Computed values

compound	space group	case	functional	remark	result
rhombohedral NiSr6Ba8	R-3, no. 148	-	DFT (r2SCAN)	-	average partial charge on barium by Bader partitioning 0.49 e; average partial charge on strontium by Bader partitioning -0.34 e; average partial charge on nickel by Bader partitioning -1.87 e
trigonal IrMnZnO6	P-31c, no. 163	-	hybrid DFT (HSE06)	-	high-frequency dielectric constant 9.11; index of refraction 3.02; optical anisotropy Δn 0.823; R (below Eg) 0.252; electronic contribution to the polarizability 16.3 Å³ per formula unit
tetragonal SnCo2Hf2Sb	I-42d, no. 122	-	DFT (r2SCAN)	the magnetic order is undecided	magnetization M 0.00 μB per atom
tetragonal Ba5SiAt4	I4/m, no. 87	-	r²SCAN+rVV10	-	Ba 5p orbital occupancy per atom 5.9; Ba 5p-band center vs. EF (occupied states) -15.02 eV; Si 3p orbital occupancy per atom 4.4; Si 3p-band center vs. EF (occupied states) -1.28 eV; At 6p orbital occupancy per atom 5.7; At 6p-band center vs. EF (occupied states) -5.21 eV
orthorhombic strontium hexafluorozirconate (SrZrF6)	Cmme, no. 67	Zr_Sr center	r²SCAN with HSE06 band edges	further charges may be stable	(+/2+) defect level above the top of the valence band 6.22 eV; (+/2+) defect level below the bottom of the conduction band 2.50 eV; (0/+) defect level above the top of the valence band 7.04 eV; (0/+) defect level below the bottom of the conduction band 1.68 eV
orthorhombic Ga4Pt2MgY	Amm2, no. 38	-	DFT (r2SCAN)	-	bulk resistivity times mean free path along the axis where the product is largest 20.2 ×10⁻¹⁶ Ω m²
galena (lead(II) sulfide)	Fm-3m, no. 225	Nb_Pb center, sublattice concentration 1/16	DFT-PBEsol	doubtful: the moment doesn't fit the electron count, so bands are partly filled on this k-mesh	net magnetic moment of the simulation cell (spin only) 1.597 μ_B; maximum spin magnetic moment on a single atom 0.862 μ_B
Zr13Nb3N16	P-6m2	neutral N vacancy, N-rich	DFT (r2SCAN)	-	E_f 2.56 eV
thio-LISICON Li4GeS4	-	-	DFT (r2SCAN)	-	modulus of rigidity (G) 18 GPa; Young's modulus 45 GPa
Sr4Ti5Si4O22	C2/m	temperature: 300, mass of: Sr, mass: 40.0	Boltzmann equation in r²SCAN, with Sr's mass set to 40	-	relative coherence contribution to the lattice thermal conductivity at room temperature (BTE, r2SCAN, one element's mass changed) 19.21 %; Γ_4ph/Γ_total of heat-carrying phonons at room temperature (r2SCAN, BTE, mass of one element changed) 10.6 %; phonon MFP at 50% κL accumulation at room temperature from the r2SCAN BTE with the atomic mass of one element modified 23.5 nm; κL along a at room temperature (BTE, r2SCAN, one element's mass modified) 3.63 W/(m·K); phonon thermal conductivity along the b axis at room temperature from r²SCAN Boltzmann transport calculations with the mass of one atomic species modified 6.39 W/(m·K); c-axis lattice thermal conductivity at room temperature from the Boltzmann transport equation in r2SCAN with the atomic mass of one element altered 4.04 W/(m·K)
cubic SnNb	Pm-3m, no. 221	-	DFT (r2SCAN)	-	computed band gap 0.00 eV
rhombohedral BaPoB2O6	R-3, no. 148	-	r²SCAN shifted to the HSE06 gap with spin–orbit coupling	-	direct absorption edge (α = 1 μm⁻¹) 3.87 eV; computed energy difference ΔE (absorption onset minus band gap) 0.00 eV; direct absorption edge (α = 10 μm⁻¹) 3.94 eV; coefficient of direct absorption for 589 nm light 0.00 per μm; theoretical maximum power conversion efficiency of a 0.5 μm thick solar cell from direct absorption 0.1 %
LaCo0.75Ru0.25Si	P4/nmm	random alloy	r²SCAN+rVV10	-	mixing energy per atom (ΔE_mix) 8.2 meV/atom; symmetric Margules parameter W 0.131 eV per shared site; ρ 6.54 g cm⁻³; volume expansion relative to Vegard's rule -0.4 %
P4/nmm LaOF(101) on P63/mmc Co(10-10)	-	-	r²SCAN+rVV10	this method missed its lab check	film's through-thickness static dielectric constant κ 13.7
orthorhombic CsAuCmTe3	Cmcm, no. 63	-	r²SCAN+rVV10	-	gold 5d density of states at the Fermi energy per eV per gold atom 0.35; curium 6d projected DOS at the Fermi energy per eV per curium atom 0.12; curium 5f projected DOS at the Fermi energy per eV per curium atom 0.12; tellurium 5s density of states at the Fermi energy per eV per tellurium atom 0.005; tellurium 5p density of states at the Fermi energy per eV per tellurium atom 0.71
orthorhombic Ni2BaGe2	Pnma, no. 62	-	DFT (r2SCAN)	-	barium 5d density of states at the Fermi energy per eV per barium atom 0.25; nickel 3d density of states at the Fermi energy per eV per nickel atom 0.32; germanium 4s density of states at the Fermi energy per eV per germanium atom 0.032; germanium 4p density of states at the Fermi energy per eV per germanium atom 0.30
hexagonal ordered Ba0.5Ca0.5S	P6_3/mmc, no. 194	-	r²SCAN+rVV10	-	me* (∥ ab) 0.67 m_0; electron effective mass along [001] 0.47 m_0
orthorhombic SnZnBaSb2	Cmc2_1, no. 36	-	hybrid DFT (HSE06)	-	bandgap calculated with spin–orbit coupling (SOC) 0.00 eV
Ga2AlN2As	Imm2	(100) surface, 3.4 Å film	HSE03	-	computed min. direct gap 0.764 eV
orthorhombic Pt4Nb	Imma, no. 74	-	DFT (r2SCAN)	-	average partial charge on niobium by Bader partitioning 1.75 e; average partial charge on platinum by Bader partitioning -0.44 e
TlAg3S2	Pbcn	-	DFT (r2SCAN)	-	Tl 6s orbital occupancy per atom 1.9; centroid of the occupied Tl 6s PDOS (E_VBM = 0) -4.93 eV; Tl 6p orbital occupancy per atom 1.1; Ag 4d orbital occupancy per atom 9.8; centroid of the occupied Ag 4d PDOS (E_VBM = 0) -3.68 eV; S 3p orbital occupancy per atom 4.9
rhombohedral ReRbF6	R-3m, no. 166	-	SevenNet-l3i5 (machine-learned potential)	-	bulk modulus B0 17 GPa
SrIn6Sn	Cmmm	-	DFT (r2SCAN)	-	average partial charge on strontium by Bader partitioning 1.27 e; average partial charge on indium by Bader partitioning -0.14 e; average partial charge on tin by Bader partitioning -0.40 e
orthorhombic AlNi2Dy2	Immm, no. 71	-	DFT (r2SCAN)	-	modulus of rigidity (G) 38.5 GPa; Young's modulus 102 GPa; Poisson ratio (ν) 0.33; ρ 8.48 g cm⁻³; bulk modulus 97.9 GPa; AU 0.58